DFT results

* PbSnTe2 (#38), 2D sheet, 1L: HSE06@PBE computed band gap 1.20 eV